First-principles data

Compound, Symmetry, Method, Cell volume [Å³], Number of formula units Z
TiNbAl4, F-43m, HSE, 376.6, 4